DFT results

Within r2SCAN+rVV10, C26H20O4 (space group #2) is found to have a closest C–H contact distance of 1.08 Å, a C–C nearest-neighbor distance of 1.34 Å and a closest C–O contact distance of 1.36 Å.
Tl2HgUS4 (space group #10) was studied in r2SCAN+rVV10, where its closest U–S contact distance equals 2.42 Å, its closest Tl–S contact distance equals 3.08 Å and its closest Hg–S contact distance equals 3.63 Å.
Within r²SCAN, K2LiGaF6 (space group #225) is found to have a closest Ga–F contact distance of 1.90 Å, a closest Li–F contact distance of 2.06 Å and a closest K–F contact distance of 2.80 Å.
Within r2SCAN+U, PbMoP2O8 (space group #15) is found to have a closest P–O contact distance of 1.51 Å, a closest Mo–O contact distance of 1.85 Å and a closest Pb–O contact distance of 2.39 Å.